DFT results

VTe4At in P-1 | r2SCAN+rVV10 | magnetic moment: 0.00 μB/atom
ZrYTe3 in P2_1/m | r2SCAN+rVV10 | magnetic moment: 0.00 μB/atom
CuCd2As2O8 in P-1 | r2SCAN+U | magnetic moment: 0.00 μB/atom
PuGaK2Br6 in P2_1/c | r2SCAN+U | magnetic moment: 0.50 μB/atom
YAg3Ti4O12 in Im-3 | r²SCAN | magnetic moment: 0.10 μB/atom
Ga2Pt5Hf in I4/mmm | r²SCAN | magnetic moment: 0.00 μB/atom
V4Ba3O13 in C2/c | r2SCAN+U | magnetic moment: 0.00 μB/atom
ZnCs2OF2 in Cmcm | r²SCAN | magnetic moment: 0.00 μB/atom